Calculated properties

Within HISS, Mg$_3$HfTi$_2$Ag$_6$ intermetallic (space group #65) ([100] axis strained by +2%, remaining dimensions unchanged) is found to have a calculated VBM–CBM gap of 0.00 eV.